DFT results

Formula; Space group; Functional; Optical dielectric constant; Real part of the refractive index; Birefringence δ; Optical reflectivity at photon energies below E_g; Electronic polarizability α_e [Å³ per formula unit]
BaY2CoO5; Pnma; HSE06 hybrid DFT; 4.19; 2.05; 0.032; 0.118; 15.3